Crystal; Symmetry; Method; Distance to the convex hull [meV atom⁻¹]; Total DOS at the Fermi energy [per eV per atom]; Band-structure Sommerfeld coefficient γ_band [mJ/(mol K²)]; Crystallographic density Dx [g cm⁻³]
hexagonal HoLiGe; No. 189; r2SCAN meta-GGA; 0.0; 0.04; 0.30; 6.78